Computed values

## Gd2Si2O7 (P-1)
r²SCAN results
isochoric specific heat at 298 K: 0.392 J/(g K)

## In₅Pb₃ (P4/mmm)
r²SCAN results
permittivity at 633 nm (ε1): -33
permittivity at 633 nm (ε2): 22

## Zr₂NbCN₂(101̄0) slab (P3̄m1), 11.1 Å thick layer
SOGGA results
density of states within about 0.2 eV of the Fermi level: 0.397 states/eV per atom

## Cu2GaBS4 (I-4)
r²SCAN results
remark: signs depend on the cell's orientation
piezoelectric strain coefficient (d14): -1.4 pC/N
piezoelectric strain coefficient (d15): -0.2 pC/N
piezoelectric strain coefficient (d31): -1.3 pC/N
piezoelectric strain coefficient (d36): 0.0 pC/N

## Nb₆FeNi (Pm3̄)
r²SCAN results
nearest neighbours (Nb–Nb): 2.53 Å
nearest neighbours (Nb–Fe): 2.84 Å
nearest neighbours (Nb–Ni): 2.85 Å

## Ag4CuAuNb2Te8 (I-4m2), at 3 GPa
r²SCAN results
volume: 28.5 Å³/atom

## MnFe₂InC (C2/m)
r²SCAN results
bulk modulus: 138 GPa

## W4Mo3 (R3m)
EAM (force field) results
remark: without LO-TO splitting
top optical phonon: 246 cm-1

## amorphous Ti35Te65 oxide
r2SCAN+rVV10 results
remark: a learned potential made the glass
electronic dielectric constant: 4.88
static dielectric constant: 29.8

## AgBO2 (Cc), (010) surface, ending in Ag over O, from the bulk band edges
r²SCAN results
surface ionization energy: 4.99 eV

## Al₃NO₃ glass, Au_{Al} defect, ⟨…⟩ over sites
r²SCAN results
remark: the same calculation in HSE06 failed its lab check in oxides; a learned potential made the glass
transition level above valence band (+1/0): 0.50 eV
transition level above valence band (0/-1): 1.88 eV
transition level above valence band (-1/-2): 2.00 eV
transition level above valence band (0/-2): 1.94 eV

## Mg2MnSnO6 (P-31c)
r2SCAN+U+rVV10 results
energy of formation: -2.41 eV/atom

## C5H4BrNO3 (Pna21)
r2SCAN+rVV10 results
energy above hull: 546 meV/atom
cohesive energy: 4.64 eV/atom
density: 2.21 g/cm³

## C₂H₆O₆Sr (P2₁2₁2₁)
r²SCAN results
r2SCAN gap without the coupling: 5.73 eV

## Pt3Ag2 (I4/mmm)
r²SCAN results
net moment: 0.00 μB/atom

## Nb₃SiS₆ (P6₃22)
r²SCAN results
mean interband ε2 from 800 to 2500 nm: 3.3

## Cd2Hg2ZnTe5 (I-4m2)
GGA-PBEsol results
volume: 33.1 Å³/atom

## SrNi₃Zn₉ (C2/m)
r²SCAN results
mean Bader basin volume (Sr): 16.8 Å³
mean Bader basin volume (Ni): 13.9 Å³
mean Bader basin volume (Zn): 14.6 Å³

## Ca₅Si₂O₈(CO₃) (P2₁/c), Siᵢ defect, under the most favorable growth conditions for the defect
r2SCAN with HSE06 band edges results
remark: further charges may be stable
formation energy with Fermi level in mid gap: 6.59 eV

## VCrIr₂ (P4/mmm)
r²SCAN results
resistivity times mean free path along worst axis: 13.5 ×10⁻¹⁶ Ω m²

## V₂As (Cmce)
r²SCAN results
plasma frequency: 2.19 eV
rms Fermi velocity: 2.42 ×10⁵ m/s
resistivity times mean free path: 26.7 ×10⁻¹⁶ Ω m²
lowest plasma frequency: 1.08 eV
highest plasma frequency: 2.61 eV
resistivity times mean free path along best axis: 18.4 ×10⁻¹⁶ Ω m²

## TaMoRh3Co3 (P-6m2)
HSE results
density of states within about 0.4 eV of the Fermi level: 0.334 states/eV per atom
spin polarisation near the Fermi level: -15.08 %
largest spin moment on one atom: 1.978 μB

## Sc₃Zn₅ (I4/mmm)
r²SCAN results
states at the Fermi level: 0.25 per eV per atom

## Zr₂FeP (Amm2)
r²SCAN results
mean Bader charge (Zr): 1.36 e
mean Bader charge (Fe): -0.96 e
mean Bader charge (P): -1.77 e